Q: What does r2SCAN+U+rVV10 give for HgVBr₂ (P2/c)?
A: The principal component of the electric field gradient at the vanadium site is -0.126 ×10²¹ V/m², the asymmetry parameter η of the V EFG tensor is 0.81, the V quadrupolar coupling constant C_Q (absolute value) is 0.158 MHz, the highest pure quadrupole resonance frequency of vanadium is 0.031 MHz, the principal component of the electric field gradient at the bromine site is -0.85 ×10²¹ V/m² and the asymmetry parameter η of the Br EFG tensor is 0.96.

Q: What does r²SCAN give for Ba₂Mg₁₆Al (R3m)?
A: The principal component of the electric field gradient at the aluminum site is -1.16 ×10²¹ V/m², the asymmetry parameter η of the Al EFG tensor is 0.00, the Al quadrupolar coupling constant C_Q (absolute value) is 4.11 MHz and the highest pure quadrupole resonance frequency of aluminum is 1.23 MHz.

Task: estimate the r²SCAN result for NiRh2S2 (Ibam).
Answer: principal component of the electric field gradient at the nickel site 3.07 ×10²¹ V/m², asymmetry parameter η of the Ni EFG tensor 0.76, Ni quadrupolar coupling constant C_Q (absolute value) 12.0 MHz, highest pure quadrupole resonance frequency of nickel 6.58 MHz, principal component of the electric field gradient at the rhodium site -5.27 ×10²¹ V/m² and asymmetry parameter η of the Rh EFG tensor 0.96

Q: What does r²SCAN give for Sr₂PdGa₁₀ (I4/mmm)?
A: The principal component of the electric field gradient at the strontium site is 1.99 ×10²¹ V/m², the asymmetry parameter η of the Sr EFG tensor is 0.00, the Sr quadrupolar coupling constant C_Q (absolute value) is 14.7 MHz, the highest pure quadrupole resonance frequency of strontium is 2.45 MHz, the principal component of the electric field gradient at the palladium site is 0.87 ×10²¹ V/m² and the asymmetry parameter η of the Pd EFG tensor is 0.00.

Task: estimate the r2SCAN+rVV10 result for CsSrAcBr6 (P-31c).
Answer: principal component of the electric field gradient at the cesium site 2.12 ×10²¹ V/m², asymmetry parameter η of the Cs EFG tensor 0.00, Cs quadrupolar coupling constant C_Q (absolute value) 0.176 MHz, highest pure quadrupole resonance frequency of cesium 0.038 MHz, principal component of the electric field gradient at the strontium site 0.169 ×10²¹ V/m² and asymmetry parameter η of the Sr EFG tensor 0.00

Task: estimate the r²SCAN result for YNiZnGa₂ (I4̄m2).
Answer: principal component of the electric field gradient at the yttrium site 1.36 ×10²¹ V/m², asymmetry parameter η of the Y EFG tensor 0.00, principal component of the electric field gradient at the nickel site -0.80 ×10²¹ V/m², asymmetry parameter η of the Ni EFG tensor 0.00, Ni quadrupolar coupling constant C_Q (absolute value) 3.13 MHz and highest pure quadrupole resonance frequency of nickel 1.57 MHz

Task: estimate the r²SCAN result for K₂URuO₆ (Fm3̄m).
Answer: principal component of the electric field gradient at the potassium site -0.13 ×10²¹ V/m², asymmetry parameter η of the K EFG tensor 0.00, K quadrupolar coupling constant C_Q (absolute value) 0.183 MHz, highest pure quadrupole resonance frequency of potassium 0.092 MHz, principal component of the electric field gradient at the ruthenium site 8.17 ×10²¹ V/m² and asymmetry parameter η of the Ru EFG tensor 0.00

Task: estimate the r2SCAN+rVV10 result for Rb₂PbHg₂Te₄ (C2/m).
Answer: principal component of the electric field gradient at the rubidium site -0.47 ×10²¹ V/m², asymmetry parameter η of the Rb EFG tensor 0.22, Rb quadrupolar coupling constant C_Q (absolute value) 1.52 MHz, highest pure quadrupole resonance frequency of rubidium 0.765 MHz, principal component of the electric field gradient at the lead site 22.7 ×10²¹ V/m² and asymmetry parameter η of the Pb EFG tensor 0.02

Task: estimate the r²SCAN result for LuMnSi (Pnma).
Answer: principal component of the electric field gradient at the lutetium site -3.93 ×10²¹ V/m², asymmetry parameter η of the Lu EFG tensor 0.63, Lu quadrupolar coupling constant C_Q (absolute value) 331 MHz, highest pure quadrupole resonance frequency of lutetium 68.0 MHz, principal component of the electric field gradient at the manganese site 2.24 ×10²¹ V/m² and asymmetry parameter η of the Mn EFG tensor 0.69

Q: What does r²SCAN give for Ra₂ScReO₆ (Fm3̄m)?
A: The principal component of the electric field gradient at the oxygen site is 4.24 ×10²¹ V/m², the asymmetry parameter η of the O EFG tensor is 0.07, the O quadrupolar coupling constant C_Q (absolute value) is 2.62 MHz and the highest pure quadrupole resonance frequency of oxygen is 0.786 MHz.

Q: What does r²SCAN give for Li₂USeS₂ (C2/m)?
A: The principal component of the electric field gradient at the selenium site is 1.40 ×10²¹ V/m², the asymmetry parameter η of the Se EFG tensor is 0.32, the principal component of the electric field gradient at the sulfur site is 1.10 ×10²¹ V/m², the asymmetry parameter η of the S EFG tensor is 0.50, the S quadrupolar coupling constant C_Q (absolute value) is 1.84 MHz and the highest pure quadrupole resonance frequency of sulfur is 0.959 MHz.

Q: What does r²SCAN give for Zr6Rh7Al16 (Fm-3m)?
A: The principal component of the electric field gradient at the zirconium site is 9.10 ×10²¹ V/m², the asymmetry parameter η of the Zr EFG tensor is 0.00, the Zr quadrupolar coupling constant C_Q (absolute value) is 38.7 MHz and the highest pure quadrupole resonance frequency of zirconium is 11.6 MHz.

Q: What does r²SCAN give for MgZn₂TeO₆ (C2/c)?
A: The principal component of the electric field gradient at the magnesium site is 1.29 ×10²¹ V/m², the asymmetry parameter η of the Mg EFG tensor is 0.31, the Mg quadrupolar coupling constant C_Q (absolute value) is 6.21 MHz, the highest pure quadrupole resonance frequency of magnesium is 1.83 MHz, the principal component of the electric field gradient at the zinc site is -2.81 ×10²¹ V/m² and the asymmetry parameter η of the Zn EFG tensor is 0.88.

Q: What does r²SCAN give for La₂Ni₄AlP₃ (P4̄m2)?
A: The principal component of the electric field gradient at the lanthanum site is -7.57 ×10²¹ V/m², the asymmetry parameter η of the La EFG tensor is 0.61, the La quadrupolar coupling constant C_Q (absolute value) is 37.7 MHz, the highest pure quadrupole resonance frequency of lanthanum is 7.76 MHz, the principal component of the electric field gradient at the aluminum site is -3.41 ×10²¹ V/m² and the asymmetry parameter η of the Al EFG tensor is 0.00.

Q: What does r²SCAN give for Y3RuPt2In2Sn (Amm2)?
A: The principal component of the electric field gradient at the ruthenium site is 13.1 ×10²¹ V/m², the Ru quadrupolar coupling constant C_Q (absolute value) is 146 MHz, the highest pure quadrupole resonance frequency of ruthenium is 43.8 MHz, the principal component of the electric field gradient at the indium site is 4.21 ×10²¹ V/m² and the asymmetry parameter η of the In EFG tensor is 0.55.

Task: estimate the r2SCAN+U result for TlPbNpBr₆ (P3̄1c).
Answer: principal component of the electric field gradient at the thallium site 1.15 ×10²¹ V/m², asymmetry parameter η of the Tl EFG tensor 0.00, principal component of the electric field gradient at the lead site 3.68 ×10²¹ V/m², asymmetry parameter η of the Pb EFG tensor 0.00, principal component of the electric field gradient at the bromine site -11.1 ×10²¹ V/m² and asymmetry parameter η of the Br EFG tensor 0.44

Q: What does r2SCAN+rVV10 give for C₁₄H₈AgN₅ (C2/c)?
A: The principal component of the electric field gradient at the silver site is -19.1 ×10²¹ V/m² and the asymmetry parameter η of the Ag EFG tensor is 0.51.

Q: What does r²SCAN give for CaLaNi₈C₂ (P6/mmm)?
A: The principal component of the electric field gradient at the calcium site is 3.90 ×10²¹ V/m², the asymmetry parameter η of the Ca EFG tensor is 0.00, the Ca quadrupolar coupling constant C_Q (absolute value) is 3.85 MHz, the highest pure quadrupole resonance frequency of calcium is 0.824 MHz, the principal component of the electric field gradient at the lanthanum site is 9.55 ×10²¹ V/m² and the asymmetry parameter η of the La EFG tensor is 0.00.

Q: What does r²SCAN give for ZrTi₂Cu (Immm)?
A: The principal component of the electric field gradient at the zirconium site is -4.97 ×10²¹ V/m², the asymmetry parameter η of the Zr EFG tensor is 0.87, the Zr quadrupolar coupling constant C_Q (absolute value) is 21.1 MHz, the highest pure quadrupole resonance frequency of zirconium is 5.71 MHz, the principal component of the electric field gradient at the titanium site is 1.62 ×10²¹ V/m² and the asymmetry parameter η of the Ti EFG tensor is 0.96.

Task: estimate the r2SCAN+U result for AgCu(SO₄)₂ (R3̄).
Answer: principal component of the electric field gradient at the sulfur site -2.04 ×10²¹ V/m², asymmetry parameter η of the S EFG tensor 0.00, S quadrupolar coupling constant C_Q (absolute value) 3.43 MHz and highest pure quadrupole resonance frequency of sulfur 1.71 MHz

Q: What does r²SCAN give for LaY₁₄Mg (Amm2)?
A: The principal component of the electric field gradient at the lanthanum site is -5.56 ×10²¹ V/m², the asymmetry parameter η of the La EFG tensor is 0.50, the La quadrupolar coupling constant C_Q (absolute value) is 27.7 MHz, the highest pure quadrupole resonance frequency of lanthanum is 5.78 MHz, the principal component of the electric field gradient at the magnesium site is -0.41 ×10²¹ V/m² and the asymmetry parameter η of the Mg EFG tensor is 0.50.

Q: What does r²SCAN give for CaAu₂ZnGa₂ (P3̄m1)?
A: The principal component of the electric field gradient at the calcium site is -0.61 ×10²¹ V/m², the asymmetry parameter η of the Ca EFG tensor is 0.00, the Ca quadrupolar coupling constant C_Q (absolute value) is 0.607 MHz, the highest pure quadrupole resonance frequency of calcium is 0.130 MHz, the principal component of the electric field gradient at the zinc site is 1.89 ×10²¹ V/m² and the asymmetry parameter η of the Zn EFG tensor is 0.00.

Task: estimate the r2SCAN+rVV10 result for CsKGeSe₂S (C2/m).
Answer: principal component of the electric field gradient at the cesium site 4.28 ×10²¹ V/m², asymmetry parameter η of the Cs EFG tensor 0.47, Cs quadrupolar coupling constant C_Q (absolute value) 0.355 MHz, highest pure quadrupole resonance frequency of cesium 0.074 MHz, principal component of the electric field gradient at the potassium site -0.85 ×10²¹ V/m² and asymmetry parameter η of the K EFG tensor 0.58

Task: estimate the r2SCAN+U result for CoGaO₃ (R3̄).
Answer: principal component of the electric field gradient at the cobalt site 0.30 ×10²¹ V/m², asymmetry parameter η of the Co EFG tensor 0.00, Co quadrupolar coupling constant C_Q (absolute value) 3.00 MHz, highest pure quadrupole resonance frequency of cobalt 0.643 MHz, principal component of the electric field gradient at the gallium site 3.52 ×10²¹ V/m² and asymmetry parameter η of the Ga EFG tensor 0.00